Q: What does r²SCAN give for La₂AuGe₃ (Imm2)?
A: The avg. Bader charge (La) is 1.55 e, the avg. Bader charge (Au) is -1.17 e and the avg. Bader charge (Ge) is -0.64 e.

Task: estimate the r²SCAN result for K₃Ta₃O₆(BO₃)₂ (P6̄2m).
Answer: avg. Bader charge (K) 0.87 e, avg. Bader charge (Ta) 3.09 e, avg. Bader charge (B) 2.42 e and avg. Bader charge (O) -1.39 e

Task: estimate the r2SCAN+rVV10 result for InSn2I5 (I4/mcm).
Answer: avg. Bader charge (In) 0.69 e, avg. Bader charge (Sn) 0.98 e and avg. Bader charge (I) -0.53 e

Q: What does r2SCAN+rVV10 give for Pb₅H₂Cl₁₂ (P1̄)?
A: The avg. Bader charge (Pb) is 1.36 e, the avg. Bader charge (H) is 0.40 e and the avg. Bader charge (Cl) is -0.63 e.

Q: What does r²SCAN give for cubic Laves phase NpIr₂?
A: The avg. Bader charge (Np) is 1.44 e and the avg. Bader charge (Ir) is -0.72 e.

Task: estimate the r²SCAN result for HfPt₁₂Sn₃ (P4/mmm).
Answer: avg. Bader charge (Hf) 2.02 e, avg. Bader charge (Pt) -0.47 e and avg. Bader charge (Sn) 1.23 e

Q: What does r²SCAN give for Sr₂Mg₄Au₃In (P4̄m2)?
A: The avg. Bader charge (Sr) is 1.39 e, the avg. Bader charge (Mg) is 1.41 e, the avg. Bader charge (Au) is -2.41 e and the avg. Bader charge (In) is -1.20 e.

Task: estimate the r2SCAN+rVV10 result for C₇H₈O (P2₁).
Answer: avg. Bader charge (C) 0.03 e, avg. Bader charge (H) 0.12 e and avg. Bader charge (O) -1.20 e